Simulation summary

UAsTe (space group I4/mmm), (001) facet, terminated by Te over U; r2SCAN; specific surface energy: 0.26 J m-2
Cs2SrZn2Se4 (space group C2/m), (010) facet, thickness t = 8.4 Å; MS0 (remark: doubtful: it includes the strain energy of another functional's geometry); specific surface energy: 0.41 J m-2
SmBi3O4Cl4 (space group Pmm2), (012) facet; r2SCAN; specific surface energy: 0.37 J m-2
CuMgInTe3 (space group Cm), (201) facet; r²SCAN+rVV10 (remark: may be polar); specific surface energy: 0.50 J m-2
PtBiSb (space group P2_13), (001) facet, thickness t = 9.9 Å; GAM (remark: doubtful: it includes the strain energy of another functional's geometry); specific surface energy: 0.29 J m-2
RbBaPS4 (space group Pnma), (101) surface, ending in Rb over 2 S; r²SCAN+rVV10; specific surface energy: 0.33 J m-2
Ba2Zr2CdAl7 (space group P-3m1), (0001) facet; r2SCAN; specific surface energy: 0.25 J m-2
elpasolite-type K2NaGaF6 (space group Fm-3m), (111) surface; r2SCAN; specific surface energy: 0.55 J m-2